Simulation summary

- 1L-GaSe/1L-PbBi₂Te₄: r2SCAN+rVV10 interlayer binding energy 12.74 meV/Å², interface spacing 3.589 Å
- 1L-phosphorene/1L-GeI₂: r2SCAN+rVV10 interlayer binding energy 13.87 meV/Å², interface spacing 3.63 Å, interface dipole 0.101 eV
- 1L-ZrSeS/1L-PdSe₂: r2SCAN+rVV10 interlayer binding energy 13.9 meV/Å², interface spacing 3.23 Å, interface dipole 0.100 eV
- PdS2 on MoSeS: r2SCAN+rVV10 interlayer binding energy 16.80 meV/Å², interface spacing 3.214 Å, interface dipole -0.085 eV
- 1L-Bi₂Te₂Se/1L-WSe₂: r2SCAN+rVV10 interlayer binding energy 15.3 meV/Å², interface spacing 3.62 Å
- 1L-MgAl₂Se₄/1L-MoTe₂: r2SCAN+rVV10 interlayer binding energy 13.98 meV/Å², interface spacing 3.802 Å, interface dipole -0.064 eV
- 1L-InSe/1L-PtSSe: r2SCAN+rVV10 interlayer binding energy 12.82 meV/Å², interface spacing 3.57 Å, interface dipole -0.008 eV
- WSSe on PtSSe: r2SCAN+rVV10 interlayer binding energy 16.2 meV/Å², interface spacing 3.56 Å, interface dipole -0.0693 eV
- 1L-GaS/1L-ZrNBr: r2SCAN+rVV10 interlayer binding energy 13.13 meV/Å², interface spacing 3.534 Å, interface dipole 0.027 eV
- 1L-LaOI/1L-PbFI: r2SCAN+rVV10 interlayer binding energy 9.51 meV/Å², interface spacing 3.83 Å, interface dipole 0.0335 eV
- 1L-GaS/1L-InSe: r2SCAN+rVV10 interlayer binding energy 11.85 meV/Å², interface spacing 3.472 Å, interface dipole -0.056 eV
- 1L-WSTe/1L-SnSe₂: r2SCAN+rVV10 (remark: unreliable, as it has next to no gap) interlayer binding energy 16.75 meV/Å², interface spacing 3.676 Å
- 1L-BiTeCl/1L-WSi₂N₄: r2SCAN+rVV10 (remark: unreliable, as it has next to no gap) interlayer binding energy 13.7 meV/Å², interface spacing 3.22 Å, interface dipole 0.0621 eV
- 1L-MoTe₂/1L-ZnPS₃: r2SCAN+rVV10 interlayer binding energy 15.30 meV/Å², interface spacing 3.693 Å
- 1L-WSeS/1L-MoSe₂: r2SCAN+rVV10 interlayer binding energy 17.4 meV/Å², interface spacing 3.47 Å, interface dipole 0.0310 eV
- PtSTe on PtSeTe: r2SCAN+rVV10 interlayer binding energy 14.1 meV/Å², interface spacing 3.89 Å, interface dipole -0.0170 eV